DFT results

When Pd5AgBi (No. 123) is calculated with r²SCAN, the absorption of a small sphere in water (400 to 700 nm) is 18 μm²/μm³ and the absorption of a small sphere in water (700 to 1350 nm) is 4.9 μm²/μm³.
When MgAg2Ga3 (No. 26) is calculated with r²SCAN, the absorption of a small sphere in water (400 to 700 nm) is 7.8 μm²/μm³ and the absorption of a small sphere in water (700 to 1350 nm) is 2.1 μm²/μm³.
We ran r²SCAN on ErRh2B2C (I4/mmm) and found that its absorption of a small sphere in water (400 to 700 nm) is 16 μm²/μm³ and its absorption of a small sphere in water (700 to 1350 nm) is 6.5 μm²/μm³.
When Sc3Rh3Ge2Si (P-62m) is calculated with r²SCAN, the absorption of a small sphere in water (400 to 700 nm) is 15 μm²/μm³ and the absorption of a small sphere in water (700 to 1350 nm) is 4.9 μm²/μm³.
When MgPd2Al2 (No. 127) is calculated with r²SCAN, the absorption of a small sphere in water (400 to 700 nm) is 15 μm²/μm³ and the absorption of a small sphere in water (700 to 1350 nm) is 7.1 μm²/μm³.
We ran r2SCAN+rVV10 on Rb4Ag3Cl10 (No. 139) and found that its absorption of a small sphere in water (400 to 700 nm) is 11 μm²/μm³ and its absorption of a small sphere in water (700 to 1350 nm) is 40 μm²/μm³.
When Ag2AuAsSe4 (No. 82) is calculated with r2SCAN+rVV10, the absorption of a small sphere in water (400 to 700 nm) is 10 μm²/μm³ and the absorption of a small sphere in water (700 to 1350 nm) is 7.4 μm²/μm³.
When Ba7BiSb2O2 (No. 139) is calculated with r2SCAN+rVV10, the absorption of a small sphere in water (400 to 700 nm) is 9.5 μm²/μm³ and the absorption of a small sphere in water (700 to 1350 nm) is 4.8 μm²/μm³.
We ran r²SCAN on Cs2Hg5 (No. 12) and found that its absorption of a small sphere in water (400 to 700 nm) is 21 μm²/μm³ and its absorption of a small sphere in water (700 to 1350 nm) is 15 μm²/μm³.
We ran r²SCAN on YRuIrSi2 (No. 119) and found that its absorption of a small sphere in water (400 to 700 nm) is 19 μm²/μm³ and its absorption of a small sphere in water (700 to 1350 nm) is 7.0 μm²/μm³.
When Rh2GeP (Pmc21) is calculated with r²SCAN, the absorption of a small sphere in water (400 to 700 nm) is 9.7 μm²/μm³ and the absorption of a small sphere in water (700 to 1350 nm) is 3.3 μm²/μm³.
When Ca5PtAg2 (No. 55) is calculated with r²SCAN, the absorption of a small sphere in water (400 to 700 nm) is 47 μm²/μm³ and the absorption of a small sphere in water (700 to 1350 nm) is 5.5 μm²/μm³.
We ran r²SCAN on YNi5P2 (No. 71) and found that its absorption of a small sphere in water (400 to 700 nm) is 22 μm²/μm³ and its absorption of a small sphere in water (700 to 1350 nm) is 5.8 μm²/μm³.
We ran r²SCAN on CoNiCuAl (F-43m) and found that its absorption of a small sphere in water (400 to 700 nm) is 24 μm²/μm³ and its absorption of a small sphere in water (700 to 1350 nm) is 4.4 μm²/μm³.
We ran r²SCAN on BaCu2S3 (No. 71) and found that its absorption of a small sphere in water (400 to 700 nm) is 24 μm²/μm³ and its absorption of a small sphere in water (700 to 1350 nm) is 13 μm²/μm³.
When Cu3AuSn (No. 198) is calculated with r²SCAN, the absorption of a small sphere in water (400 to 700 nm) is 21 μm²/μm³ and the absorption of a small sphere in water (700 to 1350 nm) is 1.8 μm²/μm³.
We ran r²SCAN on Pd2AgSi4 (R-3m) and found that its absorption of a small sphere in water (400 to 700 nm) is 18 μm²/μm³ and its absorption of a small sphere in water (700 to 1350 nm) is 5.1 μm²/μm³.
We ran r²SCAN on Ta4WMo5 (P4/mmm) and found that its absorption of a small sphere in water (400 to 700 nm) is 12 μm²/μm³ and its absorption of a small sphere in water (700 to 1350 nm) is 4.2 μm²/μm³.
When RuIrB2 (No. 187) is calculated with r²SCAN, the absorption of a small sphere in water (400 to 700 nm) is 13 μm²/μm³ and the absorption of a small sphere in water (700 to 1350 nm) is 7.4 μm²/μm³.
We ran r²SCAN on La2Mg4NiAu (Amm2) and found that its absorption of a small sphere in water (400 to 700 nm) is 18 μm²/μm³ and its absorption of a small sphere in water (700 to 1350 nm) is 5.0 μm²/μm³.
We ran r2SCAN+rVV10 on La4AsP2O (No. 63) and found that its absorption of a small sphere in water (400 to 700 nm) is 9.1 μm²/μm³ and its absorption of a small sphere in water (700 to 1350 nm) is 5.6 μm²/μm³.
When Co2ZnSi (No. 225) is calculated with r²SCAN, the absorption of a small sphere in water (400 to 700 nm) is 20 μm²/μm³ and the absorption of a small sphere in water (700 to 1350 nm) is 6.6 μm²/μm³.
When Au2InGa (No. 11) is calculated with r²SCAN, the absorption of a small sphere in water (400 to 700 nm) is 8.5 μm²/μm³ and the absorption of a small sphere in water (700 to 1350 nm) is 2.2 μm²/μm³.
We ran r²SCAN on ScAg3Zn4 (No. 123) and found that its absorption of a small sphere in water (400 to 700 nm) is 16 μm²/μm³ and its absorption of a small sphere in water (700 to 1350 nm) is 5.0 μm²/μm³.
We ran r²SCAN on NbAuBi (No. 139) and found that its absorption of a small sphere in water (400 to 700 nm) is 10 μm²/μm³ and its absorption of a small sphere in water (700 to 1350 nm) is 5.6 μm²/μm³.
When SrPt2P (No. 180) is calculated with r²SCAN, the absorption of a small sphere in water (400 to 700 nm) is 17 μm²/μm³ and the absorption of a small sphere in water (700 to 1350 nm) is 6.0 μm²/μm³.
When CrCo5Ga4 (P4/mmm) is calculated with r²SCAN, the absorption of a small sphere in water (400 to 700 nm) is 13 μm²/μm³ and the absorption of a small sphere in water (700 to 1350 nm) is 5.5 μm²/μm³.
When La3Ni2Si2 (No. 71) is calculated with r²SCAN, the absorption of a small sphere in water (400 to 700 nm) is 19 μm²/μm³ and the absorption of a small sphere in water (700 to 1350 nm) is 5.9 μm²/μm³.
We ran r2SCAN+rVV10 on Sc6Bi5Sb (No. 12) and found that its absorption of a small sphere in water (400 to 700 nm) is 12 μm²/μm³ and its absorption of a small sphere in water (700 to 1350 nm) is 4.0 μm²/μm³.
We ran r²SCAN on YMgPd4In2 (No. 166) and found that its absorption of a small sphere in water (400 to 700 nm) is 28 μm²/μm³ and its absorption of a small sphere in water (700 to 1350 nm) is 5.2 μm²/μm³.
When NiRuIr2 (P4/mmm) is calculated with r²SCAN, the absorption of a small sphere in water (400 to 700 nm) is 7.3 μm²/μm³ and the absorption of a small sphere in water (700 to 1350 nm) is 1.8 μm²/μm³.
We ran r²SCAN on Mo2C (P-31m) and found that its absorption of a small sphere in water (400 to 700 nm) is 11 μm²/μm³ and its absorption of a small sphere in water (700 to 1350 nm) is 4.7 μm²/μm³.